Computed values

PbSnS2 (lead tin sulfide) [R-3m, no. 166] by DFT-PBE => crystal density 6.21 g cm⁻³, E_compound − E_competing phases 27 meV per atom, E_coh per atom 3.53 eV atom⁻¹, density of states at the Fermi level 0.006 per eV per atom; vs experimental value: PbSnS2 (teallite, Pnma): density 6.4 g/cm³
cubic perovskite CsF3V by DFT-r2SCAN => crystal density 5.13 g cm⁻³, E_coh per atom 4.66 eV atom⁻¹
zircon-type O4VY by DFT-PBEsol => crystal density 4.290 g cm⁻³, mean nearest-neighbor separation 1.805 Å, lattice constant a 7.111 Å, c 6.242 Å, mean bond length between the V site and its 4 nearest neighbours 1.708 Å; vs experimental value: density 4.25 g/cm³ (zircon, calculated from X-ray cell), a = 7.12, c = 6.29 Å (zircon)
δ-Ni3Ta by DFT-PBE => crystal density 11.98 g cm⁻³, E_compound − E_competing phases -106 meV per atom, E_coh per atom 5.97 eV atom⁻¹, density of states at the Fermi level 0.64 per eV per atom
CdNa2S4Sb [P2, no. 3] by DFT-r2SCAN => crystal density 3.60 g cm⁻³, E_coh per atom 3.02 eV atom⁻¹
CaZrF6 [P42/m] by DFT-PBEsol => crystal density 3.97 g cm⁻³
intermetallic RhZn13 [C2/m, no. 12] by DFT-r2SCAN => crystal density 7.93 g cm⁻³, E_compound − E_competing phases -16 meV per atom, E_coh per atom 1.90 eV atom⁻¹, density of states at the Fermi level 0.20 per eV per atom
BSi2Ti3V3 [P-62m, no. 189] by DFT-r2SCAN => crystal density 4.98 g cm⁻³, E_compound − E_competing phases 39 meV per atom, E_coh per atom 5.50 eV atom⁻¹, density of states at the Fermi level 0.62 per eV per atom
AsCrNiO5 [C2/c, no. 15] by r2SCAN+U => crystal density 4.80 g cm⁻³
Pb2TiO4 (lead titanium oxide) [Imm2, no. 44] by vdW-DF-cx => crystal density 8.71 g cm⁻³, E_compound − E_competing phases 49 meV per atom
intermetallic ZrMnAl [Imma, no. 74] by DFT-r2SCAN => crystal density 5.51 g cm⁻³, E_coh per atom 4.59 eV atom⁻¹, density of states at the Fermi level 0.68 per eV per atom
La3Cu3Sb4 [I-43d] by DFT-r2SCAN => crystal density 7.52 g cm⁻³, E_compound − E_competing phases -5 meV per atom, E_coh per atom 4.32 eV atom⁻¹
BaSn4Te5 [I4/mmm] by DFT-r2SCAN => crystal density 5.91 g cm⁻³, E_compound − E_competing phases 59 meV per atom, E_coh per atom 3.22 eV atom⁻¹
α-CTa2 by r2SCAN+rVV10 => crystal density 15.09 g cm⁻³, E_compound − E_competing phases -106 meV per atom, E_coh per atom 8.84 eV atom⁻¹, density of states at the Fermi level 0.21 per eV per atom; vs experimental value: density 15 g/cm³; CTa2 (hexagonal): cohesive energy 8.58 eV per atom (atomization energy from thermochemical data at 298 K)
CoCrI4 (cobalt chromium iodide) [P2_12_12, no. 18] by r2SCAN+U+rVV10 => crystal density 5.31 g cm⁻³, E_compound − E_competing phases 76 meV per atom
BaCd2Ge2 [I4/mmm] by DFT-r2SCAN => crystal density 6.71 g cm⁻³, E_compound − E_competing phases -11 meV per atom, E_coh per atom 2.81 eV atom⁻¹, density of states at the Fermi level 0.17 per eV per atom
intermetallic CeCo3Ni2 [P6/mmm, no. 191] by DFT-r2SCAN => crystal density 8.79 g cm⁻³, E_coh per atom 4.72 eV atom⁻¹, density of states at the Fermi level 1.01 per eV per atom
FNZr [R-3m, no. 166] by vdW-DF3-opt2 => crystal density 5.84 g cm⁻³, E_compound − E_competing phases 34 meV per atom
TiWSi (titanium tungsten silicide) [P-62m, no. 189] by DFT-r2SCAN => crystal density 9.59 g cm⁻³, E_coh per atom 6.26 eV atom⁻¹, density of states at the Fermi level 0.83 per eV per atom
KF3 (potassium fluoride) [P4/mbm, no. 127] by DFT-r2SCAN => crystal density 2.55 g cm⁻³, E_compound − E_competing phases 23 meV per atom, E_coh per atom 2.42 eV atom⁻¹
CdCrF4 [I4/mcm] by r2SCAN+U => crystal density 5.24 g cm⁻³, E_compound − E_competing phases 43 meV per atom
SrY2O4 [Pnma] by DFT-r2SCAN => crystal density 5.34 g cm⁻³, E_coh per atom 6.68 eV atom⁻¹; vs experimental value: density 5.28 g/cm³ (polycrystal, 298 K, 98.8% dense, geometric measurement)
Cs2CuPdBr5 (cesium copper palladium bromide) [P4/mmm, no. 123] by r2SCAN+rVV10 => crystal density 5.01 g cm⁻³, E_compound − E_competing phases 30 meV per atom, E_coh per atom 3.09 eV atom⁻¹
BeHfO3 [R-3c] by DFT-PBE => crystal density 7.32 g cm⁻³, E_compound − E_competing phases 116 meV per atom, E_coh per atom 6.96 eV atom⁻¹
NaHgI (sodium mercury iodide) [P4/nmm, no. 129] by r2SCAN+rVV10 => crystal density 6.17 g cm⁻³, E_coh per atom 1.99 eV atom⁻¹, density of states at the Fermi level 0.107 per eV per atom
Ca2VCo2Ge5 (calcium vanadium cobalt germanide) [Ibam, no. 72], no spin by DFT-r2SCAN => crystal density 6.08 g cm⁻³, E_coh per atom 4.14 eV atom⁻¹, density of states at the Fermi level 0.44 per eV per atom
IRhTe [F-43m, no. 216] by r2SCAN+D4 => crystal density 6.77 g cm⁻³, E_compound − E_competing phases -22 meV per atom
Th4OsAs3 (thorium osmium arsenide) [P4/nmm, no. 129] by DFT-r2SCAN => crystal density 10.41 g cm⁻³, E_coh per atom 6.31 eV atom⁻¹, density of states at the Fermi level 0.60 per eV per atom
BaS (barium sulfide) [P6_3/mmc, no. 194] by r2SCAN+rVV10 => crystal density 4.38 g cm⁻³, E_coh per atom 5.04 eV atom⁻¹; vs experimental value: BaS (Fm-3m): cohesive energy 918 kJ/mol (heats of formation); BaS (cubic, Fm-3m): density 4.3 g/cm³ (293 K)
Lu2GeO5 [C2/c] by DFT-r2SCAN => crystal density 7.73 g cm⁻³, E_compound − E_competing phases 19 meV per atom, E_coh per atom 6.48 eV atom⁻¹
Cs2KLuCl6 [Fm-3m] by r2SCAN+rVV10 => crystal density 3.49 g cm⁻³, E_compound − E_competing phases 6 meV per atom, E_coh per atom 4.02 eV atom⁻¹
intermetallic NbCuAl [Cmcm, no. 63] by DFT-PBE => crystal density 6.88 g cm⁻³, E_compound − E_competing phases -55 meV per atom, E_coh per atom 4.96 eV atom⁻¹, density of states at the Fermi level 0.47 per eV per atom